First-principles data

fcc Kr (space group Fm-3m)
functional: DFT-LDA
unit-cell volume: 151.2 Å³
number of atoms in the cell: 4

RuNiGe2 (space group Pmn2_1, orthorhombic)
functional: GGA-PBEsol
cell volume: 111.3 Å³
number of formula units Z: 2
volume per atom: 13.92 Å³

RhVS4 (space group Pnma)
functional: r2SCAN+rVV10
unit cell volume: 398.9 Å³
number of formula units Z: 4

body-centered cubic potassium
functional: PET-MAD-S 1.6 (machine-learned potential)
unit-cell volume (2 atoms): 150.8 Å³
volume per atom: 75.40 Å³